| Crystal | Symmetry | Method | Result | experiment |
|---|---|---|---|---|
| BaCu(SO4)2 | P-1 | DFT-r2SCAN | energy above the convex hull 28 meV atom⁻¹; cohesive energy per atom 4.69 eV/atom; D_calc 4.26 g/cc | - |
| PuGaO3 | Pnma | r2SCAN+U | energy above the convex hull 38 meV atom⁻¹; D_calc 10.41 g/cc | - |
| NbRbTe2 | P-6m2 | r2SCAN+rVV10 | energy above the convex hull 71 meV atom⁻¹; cohesive energy per atom 3.93 eV/atom; D_calc 6.19 g/cc; spin-orbit-corrected formation energy per atom -0.766 eV/atom | - |
| C16H24N2NiO14S2 | P-1 | r2SCAN+rVV10 | energy above the convex hull 260 meV atom⁻¹; cohesive energy per atom 4.57 eV/atom; D_calc 1.79 g/cc | - |
| Ag2Ba5P | C2/c | DFT-r2SCAN | energy above the convex hull 49 meV atom⁻¹; cohesive energy per atom 2.89 eV/atom; D_calc 4.40 g/cc | - |
| Sr6CdHfB6O18 | R-3 | DFT-r2SCAN | energy above the convex hull 0.0 meV atom⁻¹; cohesive energy per atom 6.33 eV/atom; D_calc 4.83 g/cc; spin-orbit-corrected formation energy per atom -2.999 eV/atom | - |
| TiNaCsS3 | C2/c | r2SCAN+rVV10 | energy above the convex hull 4 meV atom⁻¹; cohesive energy per atom 4.26 eV/atom; D_calc 3.18 g/cc | - |
| C15H10Cl4N2O5 | P-1 | r2SCAN+rVV10 | energy above the convex hull 235 meV atom⁻¹; cohesive energy per atom 5.03 eV/atom; D_calc 1.79 g/cc | - |
| BiRb3Br6 | Pnma | r2SCAN+rVV10 | energy above the convex hull 0.0 meV atom⁻¹; cohesive energy per atom 2.97 eV/atom; D_calc 4.25 g/cc; spin-orbit-corrected formation energy per atom -1.535 eV/atom | BiRb3Br6 (phase not stated): density = 4.19 g/cm³ (single crystal) |
| GaRhFeZr | F-43m | DFT-r2SCAN | energy above the convex hull 162 meV atom⁻¹; cohesive energy per atom 5.17 eV/atom; D_calc 8.77 g/cc | - |
| UKSbO6 | Ima2 | DFT-r2SCAN | energy above the convex hull 12 meV atom⁻¹; cohesive energy per atom 5.32 eV/atom; D_calc 5.24 g/cc; spin-orbit-corrected formation energy per atom -2.469 eV/atom | - |
| InPtHfLi | F-43m | DFT-r2SCAN | energy above the convex hull 0.0 meV atom⁻¹; cohesive energy per atom 4.83 eV/atom; D_calc 12.14 g/cc; spin-orbit-corrected formation energy per atom -0.828 eV/atom | - |